Simulation summary

* Ga₅PdTh(112) (P4/mmm, No. 123): RPBE DFT-RPBE adsorption energy E_ads of H 0.05 eV
* fcc rhodium(111): RPBE DFT-RPBE adsorption energy E_ads of H -0.43 eV
* ruarsite (RuAsS) (P2₁/c, No. 14), (100) face: RPBE DFT-RPBE adsorption energy E_ads of H -0.01 eV
* PtZn₁₅Te₁₆ (I4̄2m, No. 121): RPBE (remark: relaxed again to a volume 9% larger than its try's) DFT-RPBE adsorption energy E_ads of H 0.03 eV
* hexagonal RuZrAs(112̄1): RPBE DFT-RPBE adsorption energy E_ads of H -0.89 eV, DFT-RPBE adsorption energy E_ads of S -2.64 eV, hydrogen adsorption energy minus sulfur adsorption energy calculated with the RPBE functional 1.75 eV
* YMg10Ag2 (Fmmm): RPBE DFT-RPBE adsorption energy E_ads of H -0.203 eV, adsorption energy of CO calculated with the RPBE functional -0.90 eV, ΔE_H* − ΔE_CO* from RPBE 0.70 eV
* WTmC₂(101) (Pnma, No. 62): RPBE DFT-RPBE adsorption energy E_ads of H -1.04 eV, DFT-RPBE adsorption energy E_ads of N -0.77 eV, hydrogen adsorption energy minus nitrogen adsorption energy calculated with the RPBE functional -0.274 eV
* InNb₄Ta₄Se₃(001) (P4mm, No. 99), slab: large: RPBE DFT-RPBE adsorption energy E_ads of H 0.20 eV, DFT-RPBE adsorption energy E_ads of N -1.32 eV, hydrogen adsorption energy minus nitrogen adsorption energy calculated with the RPBE functional 1.52 eV